CuSScSe2Sr [Cmcm], H in an interstitial position (H_i), growth conditions giving the lowest defect formation energy by r2SCAN with HSE06 band edges -> defect formation energy at the valence band maximum (q = +1) 1.26 eV, defect formation energy at the valence band maximum (q = 0) 2.51 eV, defect formation energy at the valence band maximum (q = -1) 3.52 eV
CdCs2Se8Sn3 [P212121], Cs vacancy (V_Cs), Wyckoff position 4a at (0.25, 0.88, 0.05), chemical potentials most favourable to the defect by r2SCAN+rVV10 with HSE06 band edges (remark: further charges may be stable) -> defect formation energy at the valence band maximum (q = 0) 1.44 eV, defect formation energy at the valence band maximum (q = -1) 1.93 eV
enargite-type Cu3PS4, S vacancy (V_S), 4b position, fractional coordinates 0.24, 0.67, 0.62, optimal growth conditions for forming the defect by r2SCAN with HSE06 band edges (remark: further charges may be stable) -> defect formation energy at the valence band maximum (q = 0) 1.25 eV
defect chalcopyrite Al2Te4Zn, Zn on the Al site (Zn_Al), 2b position, fractional coordinates 0, 0, 0.5, optimal growth conditions for forming the defect by r2SCAN+rVV10 with HSE06 band edges -> defect formation energy at the valence band maximum (q = 0) 1.11 eV, defect formation energy at the valence band maximum (q = -1) 1.20 eV
trirutile O6Ta2Zn, Ta vacancy (V_Ta), growth conditions giving the lowest defect formation energy by r2SCAN with HSE06 band edges -> defect formation energy at the valence band maximum (q = -5) 15.02 eV
B2Ca2O7Si [P-421m], native O interstitial (O_i), growth conditions giving the lowest defect formation energy by r2SCAN with HSE06 band edges -> defect formation energy at the valence band maximum (q = +2) 1.97 eV, defect formation energy at the valence band maximum (q = +1) 2.41 eV, defect formation energy at the valence band maximum (q = 0) 3.27 eV, defect formation energy at the valence band maximum (q = -1) 5.66 eV, defect formation energy at the valence band maximum (q = -2) 8.78 eV
AsBePSi [Cc], substitutional Nb on the Si site (Nb_Si), growth conditions giving the lowest defect formation energy by r2SCAN with HSE06 band edges -> defect formation energy at the valence band maximum (q = +1) 2.20 eV, defect formation energy at the valence band maximum (q = 0) 2.65 eV, defect formation energy at the valence band maximum (q = -1) 3.92 eV, defect formation energy at the valence band maximum (q = -2) 6.44 eV
titanite-type CaGe2O5 [C2/c], substitutional La on the Ca site (La_Ca), growth conditions giving the lowest defect formation energy by r2SCAN with HSE06 band edges -> defect formation energy at the valence band maximum (q = +1) -2.76 eV, defect formation energy at the valence band maximum (q = 0) 1.83 eV, defect formation energy at the valence band maximum (q = -1) 6.82 eV